formula  space group  method  theoretical bandgap energy [eV]
FeGaGe  F-43m  DFT (LDA)  0.00
Hg2Sn2AsSb3  Amm2  MS-PBEl  0.00